Calculated properties

Calculations on Pd2PtAg (Cmmm) with DFT (r2SCAN) yield a Pd 4d electron count per atom (filled states) of 9.3, a DOS-weighted average of E − EF over occupied Pd 4d states of -2.38 eV, a Pt 5d electron count per atom (filled states) of 9.0, a DOS-weighted average of E − EF over occupied Pt 5d states of -2.86 eV, an Ag 4d electron count per atom (filled states) of 9.8 and a DOS-weighted average of E − EF over occupied Ag 4d states of -4.17 eV.
Calculations on Rb3Ac2PaS6 (C2/m) with r²SCAN+rVV10 yield a net spin moment of 0.00 μB per atom.
Calculations on SrPdP2O7 (Imma) with DFT (r2SCAN) yield a G-modulus of 31.5 GPa, an elastic modulus of 82.2 GPa, a Poisson coefficient of 0.30, a density ρ of 4.09 g cm⁻³, a bulk modulus B of 65.6 GPa and a universal anisotropy index A^U of 1.0.
With r²SCAN+U shifted to the HSE06 gap, we obtain for titanium trifluoride (TiF3) (Cmmm) a theoretical excess of the optical onset over the energy gap of 0.41 eV, an absorption threshold for vertical transitions at α = 10 μm⁻¹ of 3.92 eV, an optical absorption coefficient for vertical transitions at a wavelength of 589 nm of 0.00 per μm and an ideal PCE at 0.5 μm absorber thickness (direct transitions only) of 2.4 %.